DFT results

We ran SevenNet-0 (machine-learned potential) on K₂CdPbO₄ [I-42m] and found that its lowest optical phonon at the zone centre (negative if imaginary) is 68.19 cm⁻¹.